Calculated properties

crystal	symmetry	functional	remark	excess enthalpy over a mechanical mixture of Pmm2 Ga5Sb3Te3 and Pmm2 In5Sb3Te3 [meV/atom]
In4GaSb3Te3	Pmm2	LAK	doubtful: it includes the strain energy of another functional's geometry	-1.277